tetragonal Ni$_{2}$LaSbP [P4/nmm] was studied in r²SCAN, where its total magnetic moment per formula unit equals 0.00 μB.